{"formula": "C8H16LiNO", "sg": "P-1", "xc": "r²SCAN+rVV10", "zz component of the Li electric-field-gradient tensor in its principal axis system [×10²¹ V/m²]": -0.148, "asymmetry parameter of the electric field gradient at Li": 0.59, "absolute value of the nuclear quadrupole coupling constant of lithium [MHz]": 0.143, "max. NQR freq. (Li) [MHz]": 0.076, "zz component of the O electric-field-gradient tensor in its principal axis system [×10²¹ V/m²]": -18.4, "asymmetry parameter of the electric field gradient at O": 0.87}
{"formula": "C18H8N2", "sg": "P21/c", "xc": "r²SCAN+rVV10", "zz component of the N electric-field-gradient tensor in its principal axis system [×10²¹ V/m²]": -10.1, "asymmetry parameter of the electric field gradient at N": 0.36, "absolute value of the nuclear quadrupole coupling constant of nitrogen [MHz]": 4.97, "max. NQR freq. (N) [MHz]": 4.18}
{"formula": "Hf2CoGa", "sg": "P21/m", "xc": "r²SCAN", "zz component of the Co electric-field-gradient tensor in its principal axis system [×10²¹ V/m²]": 5.71, "asymmetry parameter of the electric field gradient at Co": 0.11, "absolute value of the nuclear quadrupole coupling constant of cobalt [MHz]": 58.0, "max. NQR freq. (Co) [MHz]": 12.4, "zz component of the Ga electric-field-gradient tensor in its principal axis system [×10²¹ V/m²]": 7.96, "asymmetry parameter of the electric field gradient at Ga": 0.29}
{"formula": "ScHfAg4", "sg": "P4/mmm", "xc": "r²SCAN", "zz component of the Sc electric-field-gradient tensor in its principal axis system [×10²¹ V/m²]": 0.64, "asymmetry parameter of the electric field gradient at Sc": 0.00, "absolute value of the nuclear quadrupole coupling constant of scandium [MHz]": 3.43, "max. NQR freq. (Sc) [MHz]": 0.735, "zz component of the Hf electric-field-gradient tensor in its principal axis system [×10²¹ V/m²]": 7.17, "asymmetry parameter of the electric field gradient at Hf": 0.00}
{"formula": "Hf3Fe4Ge4", "sg": "Immm", "xc": "r²SCAN", "zz component of the Fe electric-field-gradient tensor in its principal axis system [×10²¹ V/m²]": -2.97, "asymmetry parameter of the electric field gradient at Fe": 0.02}
{"formula": "MgRh6Ge3P", "sg": "P-6m2", "xc": "r²SCAN", "zz component of the Mg electric-field-gradient tensor in its principal axis system [×10²¹ V/m²]": -0.40, "asymmetry parameter of the electric field gradient at Mg": 0.00, "absolute value of the nuclear quadrupole coupling constant of magnesium [MHz]": 1.92, "max. NQR freq. (Mg) [MHz]": 0.577, "zz component of the Ge electric-field-gradient tensor in its principal axis system [×10²¹ V/m²]": 9.31, "asymmetry parameter of the electric field gradient at Ge": 0.73}
{"formula": "AgMgF3", "sg": "R-3c", "xc": "r²SCAN", "zz component of the Ag electric-field-gradient tensor in its principal axis system [×10²¹ V/m²]": 3.58, "asymmetry parameter of the electric field gradient at Ag": 0.00, "zz component of the Mg electric-field-gradient tensor in its principal axis system [×10²¹ V/m²]": 0.128, "asymmetry parameter of the electric field gradient at Mg": 0.00, "absolute value of the nuclear quadrupole coupling constant of magnesium [MHz]": 0.616, "max. NQR freq. (Mg) [MHz]": 0.185}
{"formula": "SrMg2VF8", "sg": "Cmmm", "xc": "r²SCAN+U", "zz component of the Sr electric-field-gradient tensor in its principal axis system [×10²¹ V/m²]": 4.21, "asymmetry parameter of the electric field gradient at Sr": 0.20, "absolute value of the nuclear quadrupole coupling constant of strontium [MHz]": 31.1, "max. NQR freq. (Sr) [MHz]": 5.16, "zz component of the Mg electric-field-gradient tensor in its principal axis system [×10²¹ V/m²]": 1.48, "asymmetry parameter of the electric field gradient at Mg": 0.81}
{"formula": "TiVPd4", "sg": "Pmmm", "xc": "r²SCAN", "zz component of the Ti electric-field-gradient tensor in its principal axis system [×10²¹ V/m²]": -1.77, "asymmetry parameter of the electric field gradient at Ti": 0.80, "absolute value of the nuclear quadrupole coupling constant of titanium [MHz]": 10.6, "max. NQR freq. (Ti) [MHz]": 2.11, "zz component of the V electric-field-gradient tensor in its principal axis system [×10²¹ V/m²]": 2.38, "asymmetry parameter of the electric field gradient at V": 0.58}
{"formula": "Ti5Ru6Ga", "sg": "Immm", "xc": "r²SCAN", "zz component of the Ga electric-field-gradient tensor in its principal axis system [×10²¹ V/m²]": -0.22, "asymmetry parameter of the electric field gradient at Ga": 0.36, "absolute value of the nuclear quadrupole coupling constant of gallium [MHz]": 0.916, "max. NQR freq. (Ga) [MHz]": 0.468}
{"formula": "Pb2CeMnO6", "sg": "C2/m", "xc": "r²SCAN+U", "zz component of the Pb electric-field-gradient tensor in its principal axis system [×10²¹ V/m²]": 4.88, "asymmetry parameter of the electric field gradient at Pb": 0.80, "zz component of the Mn electric-field-gradient tensor in its principal axis system [×10²¹ V/m²]": -1.05, "asymmetry parameter of the electric field gradient at Mn": 0.09, "absolute value of the nuclear quadrupole coupling constant of manganese [MHz]": 8.40, "max. NQR freq. (Mn) [MHz]": 2.52}
{"formula": "3R-tantalum carbosulfide", "xc": "r²SCAN+rVV10", "zz component of the Ta electric-field-gradient tensor in its principal axis system [×10²¹ V/m²]": -8.01, "asymmetry parameter of the electric field gradient at Ta": 0.00, "absolute value of the nuclear quadrupole coupling constant of tantalum [MHz]": 614, "max. NQR freq. (Ta) [MHz]": 131, "zz component of the C electric-field-gradient tensor in its principal axis system [×10²¹ V/m²]": 0.08, "asymmetry parameter of the electric field gradient at C": 0.00}
{"formula": "Ca8Ni2Ag", "sg": "P-1", "xc": "r²SCAN", "zz component of the Ni electric-field-gradient tensor in its principal axis system [×10²¹ V/m²]": -1.47, "asymmetry parameter of the electric field gradient at Ni": 0.86, "absolute value of the nuclear quadrupole coupling constant of nickel [MHz]": 5.74, "max. NQR freq. (Ni) [MHz]": 3.21, "zz component of the Ag electric-field-gradient tensor in its principal axis system [×10²¹ V/m²]": -8.73, "asymmetry parameter of the electric field gradient at Ag": 0.29}
{"formula": "Ba2SiSe2S2", "sg": "P21/m", "xc": "r²SCAN+rVV10", "zz component of the Si electric-field-gradient tensor in its principal axis system [×10²¹ V/m²]": -1.10, "asymmetry parameter of the electric field gradient at Si": 0.97, "zz component of the S electric-field-gradient tensor in its principal axis system [×10²¹ V/m²]": 9.34, "asymmetry parameter of the electric field gradient at S": 0.06, "absolute value of the nuclear quadrupole coupling constant of sulfur [MHz]": 15.7, "max. NQR freq. (S) [MHz]": 7.84}
{"formula": "Ra3Tc2O8", "sg": "R-3m", "xc": "r²SCAN", "zz component of the Tc electric-field-gradient tensor in its principal axis system [×10²¹ V/m²]": 0.87, "asymmetry parameter of the electric field gradient at Tc": 0.11, "absolute value of the nuclear quadrupole coupling constant of technetium [MHz]": 2.70, "max. NQR freq. (Tc) [MHz]": 0.450}
{"formula": "BaPd2Si", "sg": "R-3m", "xc": "r²SCAN", "zz component of the Ba electric-field-gradient tensor in its principal axis system [×10²¹ V/m²]": -19.4, "asymmetry parameter of the electric field gradient at Ba": 0.00, "absolute value of the nuclear quadrupole coupling constant of barium [MHz]": 111, "max. NQR freq. (Ba) [MHz]": 55.5, "zz component of the Pd electric-field-gradient tensor in its principal axis system [×10²¹ V/m²]": 9.09, "asymmetry parameter of the electric field gradient at Pd": 0.00}